Calculated properties

formula & symmetry & theory & remark & result \\
\hline
Hf$_4$InGaN$_2$ & P-6m2, hexagonal & r²SCAN & - & volume of the conventional unit cell 128.4 Å³; number of formula units Z 1 \\
TiBe12 & I4/mmm & HSE06+D3 & - & volume of the conventional unit cell (Z = 2) 207.7 Å³ \\
RaPdH$_2$ & P3$_1$21, trigonal & r²SCAN & - & volume of the conventional unit cell (Z = 3) 211.4 Å³ \\
Cs$_2$SrBr$_4$ & Cmce, orthorhombic & r2SCAN+rVV10 & - & volume of the conventional unit cell (Z = 4) 1230 Å³ \\
RbMn$_3$(CO$_3$)$_4$ & R32, rhombohedral & r2SCAN+U & - & volume of the conventional unit cell (hexagonal axes, Z = 3) 690.6 Å³ \\
HfPdAu & I4mm, tetragonal & PET-OMat-S (machine-learned potential) & - & volume of the conventional unit cell 107.0 Å³; number of formula units Z 2 \\
Ba$_4$AsSe$_2$ & Cmcm, orthorhombic & r²SCAN & - & volume of the conventional unit cell (Z = 4) 1099 Å³ \\
Be2Si2P3As & C2 & r²SCAN & - & volume of the conventional unit cell 275.4 Å³; number of atoms in the cell 16 \\
Y$_2$TlAg & Fm-3m, cubic & PET-OMAD-S (machine-learned potential) & - & volume of the conventional unit cell 393.2 Å³; number of atoms in the cell 16; volume per atom 24.57 Å³ \\
Se$_4$TeO & C2, monoclinic & rev-vdW-DF2 & doubtful & volume of the conventional unit cell 619.3 Å³; number of atoms in the cell 24 \\
RuPt & P4/mmm, tetragonal & MS-PBEl & - & volume of the conventional unit cell 28.25 Å³; number of formula units Z 1 \\
PdGa & Pm-3m, cubic & rSCAN & - & volume of the conventional unit cell (2 atoms) 29.03 Å³; volume per atom 14.51 Å³ \\
L12 ScPt$_3$ & - & GGA-PBE & - & volume of the conventional unit cell (4 atoms) 64.30 Å³; volume per atom 16.07 Å³ \\
CsKPdF$_6$ & F-43m, cubic & GGA-PBEsol & - & volume of the conventional unit cell (36 atoms) 654.1 Å³; volume per atom 18.17 Å³ \\
LaSc(BO$_3$)$_2$ & P-31c, trigonal & GGA-PBE & - & volume of the conventional unit cell (Z = 2) 241.6 Å³; volume per atom 12.08 Å³ \\
AgBiO$_2$ & P2$_1$/m, monoclinic & r²SCAN & - & volume of the conventional unit cell 143.2 Å³; number of formula units Z 2; volume per atom 17.90 Å³ \\